ScB<sub>3</sub>S<sub>6</sub> (space group P-6) | r²SCAN+rVV10 | density: 2.11 g/cc | formation energy with respect to competing phases: 137 meV per atom | atomization energy per atom: 4.93 eV atom⁻¹
inverse Heusler Fe<sub>2</sub>CoSi | r2SCAN meta-GGA | density: 7.65 g/cc | formation energy with respect to competing phases: 13 meV per atom | atomization energy per atom: 5.00 eV atom⁻¹ | density of states at the Fermi level: 0.56 per eV per atom
Ti<sub>3</sub>Mo (space group Immm) | GGA-PBEsol | density: 6.189 g/cc | mean nearest-neighbor separation: 2.623 Å | cell length a: 3.158 Å | b lattice parameter: 4.534 Å | unit-cell parameter c: 8.978 Å | average distance from the Ti site to its 8 nearest neighbors: 2.794 Å
Hf<sub>4</sub>GaN<sub>2</sub> (space group Cmcm) | r2SCAN meta-GGA | density: 12.89 g/cc | formation energy with respect to competing phases: 51 meV per atom | atomization energy per atom: 6.71 eV atom⁻¹ | density of states at the Fermi level: 0.31 per eV per atom